Crystal, Symmetry, Case, Functional, Result
Nb₂PdAl₃, P6₃/mmc, -, r²SCAN, Nb 4d partial density of states at the Fermi level per eV per Nb atom 0.45; Pd 4d partial density of states at the Fermi level per eV per Pd atom 0.13; Al 3p partial density of states at the Fermi level per eV per Al atom 0.098
BaSr11Al4O16F4, P422, -, r²SCAN, mean atomic volume 14.3 Å³/atom
AgMg2InSe4, Cm, "Al on Mg's site, site 2a at 0.74 0 0.09, in the growth that favours it most", r2SCAN+rVV10 with HSE06 band edges, formation energy ΔE_f with the Fermi level at the center of the bandgap 0.18 eV
In₃Ga₃P₂Sb₄, Cm, "neutral P vacancy (site 1 of 2), supercell size: 36 atoms", HSE, electronic DOS in a window of about ±0.4 eV centered on the Fermi energy 0.193 states/eV per atom